Simulation summary

compound; symmetry; system; functional; remark; result
ScNi2/ZnO(10-10) metal-semiconductor junction; -; -; r2SCAN with HSE06 band edges; this method failed its lab check; "Schottky barrier height for electrons -0.16 eV; Schottky barrier height for holes 2.66 eV"
BiNbO6Ti; P1, #1; hole-type charge carriers; HSE06 + SOC; -; "300 K Seebeck coefficient when doped to 1e+18 carriers per cubic centimeter 665 μV K⁻¹; 300 K Seebeck coefficient when doped to 1e+19 carriers per cubic centimeter 468 μV K⁻¹; 300 K Seebeck coefficient when doped to 1e+20 carriers per cubic centimeter 273 μV K⁻¹; 300 K Seebeck coefficient when doped to 1e+21 carriers per cubic centimeter 93 μV K⁻¹"
BeHgS2; I-42d, #122; -; r2SCAN; -; "centre wavenumber of the strongest Raman band 295 1/cm; percentage share of the strongest Raman line in the spectrum's area 42; Raman efficiency of the strongest peak 2200 ×10⁻⁹ per cm per sr; spectrally integrated Raman efficiency (all bands) 5200 ×10⁻⁹ per cm per sr; mean optical dielectric constant 6.67"
Sc3ZnGa; Cmcm; -; r2SCAN; -; DOS at the Fermi level 0.58 per eV per atom